Simulation summary

1. Al2TeSe [P-3m1]: r²SCAN+D3(BJ) unit cell volume 223.7 Å³, number of formula units Z 2
2. HfTiTaPd [P4mm]: PBEsol cell volume (4 atoms) 68.82 Å³
3. ZrAuIn [P-6m2, no. 187]: r²SCAN unit cell volume 61.05 Å³, number of atoms in the cell 3
4. Ca4Zr4S7O5 [P1, no. 1]: PBE cell volume V (Z = 1) 397.3 Å³, volume per atom 19.87 Å³
5. Sr2Ca2Sb2Se [I4/mmm, no. 139]: PBEsol cell volume V 473.0 Å³, number of formula units Z 2
6. Pd2PtGa8 [C2/m, no. 12]: r²SCAN cell volume 361.9 Å³, number of formula units Z 2, volume per atom 16.45 Å³
7. SmAsS [Pnma, no. 62]: PBE cell volume V 264.5 Å³, number of atoms in the cell 12
8. Sc3InGaN5 [R3m, no. 160]: SevenNet-0 (machine-learned potential) cell volume (hexagonal axes) 340.9 Å³, number of atoms in the cell 30